Computed values

Calculations on SiN2 (Pa-3) with rSCAN yield a unit-cell volume of 87.17 Å³ and a number of formula units Z of 4.
Calculations on OPoSr2 (P4/nmm) with GAM yield a unit cell volume (Z = 2) of 241.9 Å³.
Calculations on Cu2NaP2Y (P-3m1) with DFT-r2SCAN yield a unit cell volume of 107.5 Å³ and a number of atoms in the cell of 6.
With MACE-MPA-0 (machine-learned potential), we obtain for 27H-SiC (P3m1) a unit cell volume of 570.7 Å³ and a number of formula units Z of 27.
Calculations on Au3Ir (I4/mmm) with SOGGA yield a volume of the conventional unit cell (Z = 2) of 127.9 Å³ and a volume per atom of 15.99 Å³.
Calculations on Ca2FeBiO6 (C2/m) with DFT-PBEsol (remark: not the ground state; doubtful) yield a volume of the unit cell of 248.3 Å³ and a number of atoms in the cell of 20.
With DFT-PBEsol, we obtain for As5BGaIn3 (Cm) a volume of the conventional unit cell (Z = 2) of 471.4 Å³.
With MACE-MPA-0 (machine-learned potential), we obtain for B3CsS5 (P1) a cell volume V of 220.0 Å³ and a number of atoms in the cell of 9.
Calculations on GaVO3 (Pnma) with r²SCAN+U yield a unit-cell volume (20 atoms) of 198.8 Å³.
With DFT-r2SCAN, we obtain for Ca3Ge5Lu2 (Pbcm) a unit-cell volume (Z = 4) of 919.6 Å³ and a volume per atom of 22.99 Å³.
With mBEEF, we obtain for pyrite-type platinic oxide a volume of the unit cell of 118.1 Å³, a number of formula units Z of 4 and a volume per atom of 9.839 Å³.
With DFT (LDA), we obtain for BiInS3 (C2/m) a volume of the conventional unit cell of 475.2 Å³ and a number of atoms in the cell of 20.
With DFT-r2SCAN, we obtain for calcium zinc oxysulfide (P63mc) a conventional cell volume (Z = 2) of 138.0 Å³ and a volume per atom of 17.25 Å³.
With DFT-r2SCAN, we obtain for Hf4Zr2Ga3N3 (C2/c) a volume of the conventional unit cell (Z = 4) of 749.3 Å³.
Calculations on CoNi3Si8 (C2/m) with GFN1-xTB (tight binding) yield a conventional cell volume (Z = 2) of 349.1 Å³ and a volume per atom of 14.54 Å³.
With DFT-PBEsol, we obtain for Ca2InLaSSe3 (Pm) a unit cell volume of 213.0 Å³ and a number of formula units Z of 1.
With DFT-r2SCAN, we obtain for gadolinium hafnate (C2/m) a unit-cell volume (Z = 2) of 365.6 Å³ and a volume per atom of 16.62 Å³.
With r²SCAN+rVV10, we obtain for BiISr2 (R-3m) a unit cell volume (hexagonal axes, 12 atoms) of 483.2 Å³.
With PET-OMAD-S+D3(BJ) (machine-learned potential), we obtain for As2In5P2Sb (I-4m2) a cell volume V (20 atoms) of 547.1 Å³ and a volume per atom of 27.35 Å³.
Calculations on La6N4SSe (C2/m) with HISS yield a unit cell volume of 501.2 Å³, a number of formula units Z of 2 and a volume per atom of 20.88 Å³.
With WC, we obtain for GaO3Y (R-3c) a conventional cell volume (hexagonal axes) of 333.3 Å³ and a number of formula units Z of 6.
Calculations on Cl4GdRb (P2/c) with r²SCAN+rVV10 yield a cell volume of 379.7 Å³ and a number of atoms in the cell of 12.
With SCAN0, we obtain for AlBiO6Sr2 (I4/m) a volume of the unit cell (20 atoms) of 243.9 Å³.
Calculations on Na2O2Pd (Cmc21) with MACE-MPA-0 (machine-learned potential) yield a volume of the conventional unit cell (20 atoms) of 272.3 Å³.